First-principles data

| Formula | Symmetry | Case | Method | Remark | Result | measured |
|---|---|---|---|---|---|---|
| monoclinic ZnGaInO4 | #10 | vacancy–tin defect pair (VIn–SnIn), an ordered alloy | HSE06 hybrid DFT | Sn_In–v_In(+2) can rearrange into a lower defect; the host may rearrange around Sn_In–v_In(+2); a lower state of Sn_In–v_In(+2) may be missing; the host may rearrange around Sn_In–v_In(+1) | (+/2+) CTL above the VBM 0.52 eV; (+/2+) CTL below the CBM 2.46 eV | - |
| monoclinic Ga2SrO4 | #14 | lanthanum atom occupying a strontium lattice site (LaSr), site 4e at 0.2 0.15 0.2 | r2SCAN with HSE06 band edges | - | (0/+) CTL above the VBM 4.49 eV; (0/+) CTL below the CBM 0.04 eV | - |
| Ga4GeSb2Te | I-42m | C on Sb's site | HSE06 hybrid DFT | - | (−/0) CTL above the VBM 0.01 eV; (−/0) CTL below the CBM 0.90 eV | - |
| β-SrCN2 | - | interstitial copper atom (Cu(i)) | r2SCAN with HSE06 band edges | further charges may be stable | (+/2+) CTL above the VBM 0.04 eV; (+/2+) CTL below the CBM 4.34 eV; (−/+) CTL above the VBM 3.40 eV; (−/+) CTL below the CBM 0.98 eV | - |
| monoclinic BiIr2Ti2As | #6 | missing bismuth atom (VBi), site 1a at 0.49 0 0.01 | HSE06 hybrid DFT | - | (3−/2−) CTL above the VBM 0.87 eV; (3−/2−) CTL below the CBM 0.37 eV | - |
| orthorhombic SnZn2SiN4 | #31 | oxygen atom occupying a nitrogen lattice site (ON), site 2a at 0 0.68 0.33 | r2SCAN with HSE06 band edges | - | (0/+) CTL above the VBM 2.52 eV; (0/+) CTL below the CBM 0.03 eV | - |
| tetragonal MgAs2 | #98 | silicon atom occupying an arsenic lattice site (SiAs) | HSE06 hybrid DFT | - | (0/+) CTL above the VBM 0.53 eV; (0/+) CTL below the CBM 0.96 eV; (−/0) CTL above the VBM 0.63 eV; (−/0) CTL below the CBM 0.85 eV | - |
| rhombohedral Ga4CdSb4Se | #160 | magnesium atom occupying a gallium lattice site (MgGa), site 3a at 0 0 0.4 | HSE06 hybrid DFT | - | (−/0) CTL above the VBM 0.03 eV; (−/0) CTL below the CBM 0.77 eV | - |
| CsOH·3H2O | P21/c | interstitial Li | r2SCAN+rVV10 with HSE06 band edges | further charges may be stable | (0/+) CTL above the VBM 6.27 eV; (0/+) CTL below the CBM 0.24 eV | - |
| tetragonal Al2ZnSe4 | #82 | native aluminum interstitial (Al(i)) | r2SCAN with HSE06 band edges | - | (+/3+) CTL above the VBM 1.98 eV; (+/3+) CTL below the CBM 1.31 eV; (0/+) CTL above the VBM 3.25 eV; (0/+) CTL below the CBM 0.04 eV | - |
| zinc-blende CdS | F-43m | P on S's site | r2SCAN with HSE06 band edges | - | (+/2+) CTL above the VBM 0.34 eV; (+/2+) CTL below the CBM 1.77 eV; (−/0) CTL above the VBM 0.97 eV; (−/0) CTL below the CBM 1.14 eV | CdS (P63mc): defect level above the valence band = 0.78 eV (for P, deep acceptor, substitutional) |
| α-V2Mg2O7 | #14 | aluminum atom occupying a magnesium lattice site (Al(Mg)), site 4e at 0.15 0.12 0.46 | r2SCAN with HSE06 band edges | further charges may be stable | (0/+) CTL above the VBM 3.75 eV; (0/+) CTL below the CBM 1.04 eV | - |
| HfZrO4 | Pc | Sr on Hf's site next to Ta on Hf's site, an ordered alloy | PBE0 | the host may rearrange around Sr_Hf–Ta_Hf(+2); the host may rearrange around Sr_Hf–Ta_Hf(+1) | (+/2+) CTL above the VBM 0.94 eV | - |
| Zn2WO4 | C2/c | W on Zn's site | HSE06 hybrid DFT | - | (−/0) CTL above the VBM 1.64 eV; (−/0) CTL below the CBM 0.23 eV; (3−/−) CTL above the VBM 1.76 eV; (3−/−) CTL below the CBM 0.11 eV; (4−/3−) CTL above the VBM 1.83 eV; (4−/3−) CTL below the CBM 0.04 eV | - |
| rhombohedral GaIn3O6 | #148 | native gallium interstitial (Ga(i)) | HSE06 hybrid DFT | further charges may be stable | (2+/3+) CTL above the VBM 2.79 eV; (2+/3+) CTL below the CBM 0.21 eV; (+/2+) CTL above the VBM 2.90 eV; (+/2+) CTL below the CBM 0.09 eV; (0/+) CTL above the VBM 2.97 eV; (0/+) CTL below the CBM 0.02 eV | - |
| Zn2GeSiP4 | I-4 | Zn vacancy, site 2c at 0 0.5 0.25 | HSE06 hybrid DFT | further charges may be stable | (2−/2+) CTL above the VBM 0.46 eV; (2−/2+) CTL below the CBM 1.42 eV | - |
| tetragonal In2Ba4Te2Se5 | #127 | magnesium atom occupying an indium lattice site (MgIn) | r2SCAN+rVV10 with HSE06 band edges | further charges may be stable | (−/0) CTL above the VBM 0.41 eV; (−/0) CTL below the CBM 2.26 eV | - |
| m-ZrO2 | - | yttrium–magnesium defect pair (YZr–MgZr) | r2SCAN meta-GGA | the host may rearrange around Mg_Zr–Y_Zr(+1) | (0/+) CTL above the VBM 0.05 eV | - |
| monoclinic ScY5N6 | #12 | cobalt atom occupying a scandium lattice site (CoSc) | r2SCAN with HSE06 band edges | further charges may be stable | (0/+) CTL above the VBM 0.33 eV; (0/+) CTL below the CBM 0.74 eV; (−/0) CTL above the VBM 0.63 eV; (−/0) CTL below the CBM 0.44 eV | - |
| trigonal HfLi2F6 | #162 | sulfur atom occupying a fluorine lattice site (SF) | r2SCAN with HSE06 band edges | further charges may be stable | (−/0) CTL above the VBM 5.21 eV; (−/0) CTL below the CBM 4.69 eV | - |
| monoclinic TiHf2S6 | #12 | interstitial hydrogen atom (H(i)) | r2SCAN+rVV10 with HSE06 band edges | further charges may be stable | (0/+) CTL above the VBM 1.16 eV; (0/+) CTL below the CBM 0.15 eV | - |
| α-CaSiO3 | #15 | lithium atom occupying a calcium lattice site (LiCa), site 4e at 0 0.66 0.25 | DD-RSH-CAM | further charges may be stable | (−/0) CTL above the VBM 2.73 eV; (−/0) CTL below the CBM 6.21 eV | - |
| cubic Ti3Zn2O8 | #212 | niobium atom occupying a titanium lattice site (NbTi) | r2SCAN with HSE06 band edges | further charges may be stable | (0/+) CTL above the VBM 4.04 eV | - |
| orthorhombic InAsSe3 | #36 | iron atom occupying an arsenic lattice site (FeAs) | r2SCAN+rVV10 with HSE06 band edges | - | (−/0) CTL above the VBM 0.50 eV; (−/0) CTL below the CBM 0.72 eV | - |
| triclinic Te2O3F2 | #2 | sulfur atom occupying a fluorine lattice site (SF), site 2i at 0.18 0.46 0.71 | HSE06 hybrid DFT | further charges may be stable | (+/3+) CTL above the VBM 1.51 eV; (+/3+) CTL below the CBM 3.15 eV; (0/+) CTL above the VBM 1.66 eV; (0/+) CTL below the CBM 3.00 eV; (−/0) CTL above the VBM 1.76 eV; (−/0) CTL below the CBM 2.90 eV | - |
| trigonal AlScTeO6 | #163 | magnesium atom occupying an aluminum lattice site (MgAl) | r2SCAN with HSE06 band edges | further charges may be stable | (−/0) CTL above the VBM 1.21 eV; (−/0) CTL below the CBM 4.09 eV | - |
| monoclinic Ba2Si3O8 | #4 | native barium interstitial (Ba(i)) | r2SCAN with HSE06 band edges | further charges may be stable | (0/2+) CTL above the VBM 4.76 eV; (0/2+) CTL below the CBM 1.53 eV | - |
| pseudocubic Si3P4 | #215 | sulfur atom occupying a phosphorus lattice site (SP) | r2SCAN with HSE06 band edges | further charges may be stable | (0/+) CTL above the VBM 0.97 eV; (0/+) CTL below the CBM 0.04 eV | - |
| wurtz-stannite CdLi2SiS4 | - | silicon on the lithium site (SiLi) | HSE06 hybrid DFT | - | (+/3+) CTL above the VBM 1.69 eV; (+/3+) CTL below the CBM 2.18 eV; (0/+) CTL above the VBM 2.96 eV; (0/+) CTL below the CBM 0.90 eV; (−/0) CTL above the VBM 3.13 eV; (−/0) CTL below the CBM 0.74 eV | - |
| cubic ZnMg3Se4 | #215 | aluminum atom occupying a zinc lattice site (AlZn) | HSE06 hybrid DFT | - | (0/+) CTL above the VBM 3.20 eV; (0/+) CTL below the CBM 0.05 eV | - |
| MgZn7O8 | Cm | F on O's site, site 2a at 0.78 0 0.67 | r2SCAN with HSE06 band edges | further charges may be stable | (0/+) CTL above the VBM 2.77 eV; (0/+) CTL below the CBM 0.04 eV | - |
| wurtzite AlN | #186 | scandium–lithium defect pair (ScAl–LiAl) | PBE0 | - | (0/+) CTL above the VBM 0.80 eV; (−/0) CTL above the VBM 1.49 eV; (2−/−) CTL above the VBM 2.13 eV | - |